Calculated properties

W₃La₂Si₄ (space group P2₁/c, no. 14) by r²SCAN → average QTAIM charge of La 1.28 e, average QTAIM charge of W 0.18 e, average QTAIM charge of Si -0.77 e